Calculations on tetragonal CrNbRuTa (space group P4mm) with PBEsol+DMFT yield a Sommerfeld coefficient γ of 4.052 mJ/(mol K²). With r²SCAN, we obtain for ZrFeAl5 (space group P4/mmm) an energy above the convex hull of 21 meV atom⁻¹, a cohesive energy of 4.44 eV/atom, a N(EF) of 0.41 per eV per atom, a γ_bare of 6.72 mJ/(mol K²) and a density ρ of 4.13 g/cm3. With r²SCAN, we obtain for cubic AlNY3 (space group Pm-3m) an isotropically averaged linear thermal expansion coefficient (TEC) at 300 K of 8.049 10⁻⁶/K, a Grüneisen γ(300 K) of 1.297, an isobaric heat capacity at 300 K of 114.90 J/(mol K) and a S(298.15 K) of 146.90 J/(mol K). With r²SCAN, we obtain for cubic Rh3Ru (space group Pm-3m) an energy above the convex hull of 44 meV atom⁻¹, a cohesive energy of 5.62 eV/atom, a N(EF) of 1.14 per eV per atom, a γ_bare of 10.72 mJ/(mol K²) and a density ρ of 12.46 g/cm3. When Rh0.75Ru0.25 (alloy, Fm-3m) is measured, the Sommerfeld coefficient is 4.385 mJ/(mol K²) (low-temperature specific heat). With r²SCAN, we obtain for cubic BaLiNaSn (space group F-43m) an energy above the convex hull of 51 meV atom⁻¹, a cohesive energy of 2.44 eV/atom, a N(EF) of 0.07 per eV per atom, a γ_bare of 0.68 mJ/(mol K²), a density ρ of 4.21 g/cm3 and a formation energy E_f calculated with spin–orbit coupling (SOC) of -0.453 eV/atom. Calculations on monoclinic O2Si (space group P2_1/c) with r²SCAN yield a vibrational entropy at 50 K of 3.9 J/(mol K), a vibrational entropy at 100 K of 11.7 J/(mol K), a vibrational entropy at 200 K of 28.2 J/(mol K), a vibrational entropy at 298 K of 43.5 J/(mol K), a vibrational entropy at 600 K of 81.0 J/(mol K) and a vibrational entropy at 1000 K of 114.9 J/(mol K). When O2Si (alpha, P3121) is measured, the standard entropy is 41.84 J/(mol K) (298 K). Calculations on tetragonal ordered FeCo2Al0.5Ga0.5C (space group I4/mmm) with PBEsol+DMFT yield a Sommerfeld coefficient γ of 24.455 mJ/(mol K²). With r²SCAN, we obtain for Ti2NiSi2 (space group C2/m) an energy above the convex hull of 32 meV atom⁻¹, a cohesive energy of 5.48 eV/atom, a N(EF) of 0.67 per eV per atom, a γ_bare of 7.85 mJ/(mol K²) and a density ρ of 5.06 g/cm3.